{"compound": "orthorhombic Si2TaTi(100) slab", "space_group": "#65", "system": "8.9 Å slab", "method": "PW91", "remark": "doubtful: it includes the strain energy of another functional's geometry", "surface energy σ [J/m²]": 1.93}
{"compound": "LuRh", "space_group": "Pm-3m", "system": "(110) surface", "method": "r2SCAN+rVV10", "surface energy σ [J/m²]": 1.88}
{"compound": "YNi2Ir3", "space_group": "P6/mmm", "system": "(10-10) surface, no spin", "method": "r2SCAN", "surface energy σ [J/m²]": 2.37}
{"compound": "tetragonal FeMn2Ni(110) slab", "space_group": "#123", "system": "8.0 Å slab", "method": "MEAM (force field)", "surface energy σ [J/m²]": 1.42}
{"compound": "tetragonal B4BaRu4(110) slab", "space_group": "#86", "system": "alternative termination", "method": "r2SCAN", "surface energy σ [J/m²]": 1.55}
{"compound": "trigonal Ag2Li(0001) slab", "space_group": "#164", "system": "20.5 Å slab", "method": "PET-OMAD-S (machine-learned potential)", "surface energy σ [J/m²]": 0.73}
{"compound": "PdCu4", "space_group": "P213", "system": "(100) surface", "method": "PBE", "surface energy σ [J/m²]": 1.32}
{"compound": "CuAu3", "space_group": "Pm-3m", "system": "(111) surface, 9.2 Å film", "method": "MACE-MPA-0 (machine-learned potential)", "surface energy σ [J/m²]": 0.73}
{"compound": "orthorhombic Al7Cu(110) slab", "space_group": "#47", "system": "4.6 Å slab", "method": "EAM (force field)", "surface energy σ [J/m²]": 1.03}
{"compound": "A15 Mo3Al", "space_group": "Pm-3n", "system": "(110) surface", "method": "r2SCAN", "surface energy σ [J/m²]": 3.05}
{"compound": "monoclinic PdSi6Sr2Zn(010) slab", "space_group": "#8", "system": "8.8 Å slab", "method": "PET-OMat-S (machine-learned potential)", "surface energy σ [J/m²]": 0.61}
{"compound": "BaSn5", "space_group": "P6/mmm", "system": "(11-20) surface, 10.7 Å film", "method": "PBEsol", "surface energy σ [J/m²]": 0.47}
{"compound": "hexagonal AgAlO2(11-20) slab", "space_group": "#194", "system": "5.8 Å slab", "method": "PBEsol", "surface energy σ [J/m²]": 1.27}
{"compound": "rhombohedral GeSSnTe(11-20) slab", "space_group": "#160", "system": "8.3 Å slab", "method": "PBE", "remark": "doubtful: it includes the strain energy of another functional's geometry", "surface energy σ [J/m²]": 0.14}
{"compound": "rocksalt CTi(001) slab", "space_group": "#225", "system": "10.7 Å slab", "method": "PET-MAD-S 1.6 (machine-learned potential)", "surface energy σ [J/m²]": 1.99, "lab value": "CTi (Fm-3m): mean surface energy = 1.19 J/m² (face)"}
{"compound": "demicheleite-(I) (BiIS)", "system": "(010)-oriented surface, 8.3 Å slab", "method": "PW91", "remark": "doubtful: it includes the strain energy of another functional's geometry", "surface energy σ [J/m²]": 0.22}
{"compound": "L11 CuPt(11-20) slab", "system": "6.8 Å slab", "method": "MACE-MPA-0 (machine-learned potential)", "surface energy σ [J/m²]": 1.85}
{"compound": "1T'''-MoS2(11-21) slab", "method": "r2SCAN+rVV10", "remark": "may be polar", "surface energy σ [J/m²]": 0.63}
{"compound": "tetragonal Al3MoTi4(110) slab", "space_group": "#139", "method": "r2SCAN", "surface energy σ [J/m²]": 2.24}
{"compound": "trigonal AlGeHSr(0001) slab", "space_group": "#156", "method": "r2SCAN+rVV10", "remark": "may be polar", "surface energy σ [J/m²]": 0.93}
{"compound": "wurtzite AlAs(10-10) slab", "space_group": "#186", "system": "7.0 Å slab", "method": "PBE", "surface energy σ [J/m²]": 0.61}
{"compound": "face-centered cubic Rh(110) slab", "system": "8.0 Å slab", "method": "r2SCAN", "remark": "doubtful: it includes the strain energy of another functional's geometry", "surface energy σ [J/m²]": 2.52}
{"compound": "Mn3GaN", "space_group": "Pm-3m", "system": "(310) surface", "method": "r2SCAN", "surface energy σ [J/m²]": 1.34}
{"compound": "tetragonal B2KOs2(001) slab", "space_group": "#139", "method": "r2SCAN", "surface energy σ [J/m²]": 0.47}
{"compound": "monoclinic CuInSSe(010) slab", "space_group": "#9", "system": "8.1 Å slab", "method": "optB88-vdW", "remark": "doubtful: it includes the strain energy of another functional's geometry", "surface energy σ [J/m²]": 0.54}
{"compound": "MgAg2Al", "space_group": "Fm-3m", "system": "(110) surface, 6.9 Å film", "method": "PET-MAD-S 1.6 (machine-learned potential)", "surface energy σ [J/m²]": 0.94}
{"compound": "tetragonal CsRh2Sb2(001) slab", "space_group": "#139", "method": "r2SCAN+rVV10", "surface energy σ [J/m²]": 0.43}
{"compound": "Ca2N", "space_group": "R-3m", "system": "(11-20) surface, 3.6 Å film", "method": "LDA", "remark": "doubtful: it includes the strain energy of another functional's geometry", "surface energy σ [J/m²]": 0.69}
{"compound": "trigonal LaO3Y(11-20) slab", "space_group": "#156", "system": "7.6 Å slab", "method": "PET-OMat-S (machine-learned potential)", "surface energy σ [J/m²]": 0.98}
{"compound": "tetragonal BaP2Ru2(001) slab", "space_group": "#139", "system": "alternative termination", "method": "r2SCAN", "surface energy σ [J/m²]": 1.04}
{"compound": "cubic P3SSn4(210) slab", "space_group": "#221", "method": "PBEsol", "surface energy σ [J/m²]": 0.55}
{"compound": "D022 Al3Ti(101) slab", "method": "r2SCAN+rVV10", "surface energy σ [J/m²]": 2.05}